First-principles data

Formula; Symmetry; Functional; Refractive index at long wavelengths; Electronic permittivity; Refractive index at 589 nm; Birefringence at long wavelengths; Birefringence at 589 nm; Onset of direct absorption at 1 per μm [eV]
Dy3FeGaSe7; P6_3; r²SCAN shifted to the HSE06 gap; 2.61; 6.80; 2.76; 0.053; 0.078; 2.55